crystal	symmetry	functional	result
S4 Sc5	P-3m1, #164	linear response in PBEsol	EPC constant λ 0.58
I1 Ir1 Te1	P3m1, #156	rev-vdW-DF2	ρ 9.00 g cm⁻³; E_hull (compound itself excluded from the hull) 67 meV/atom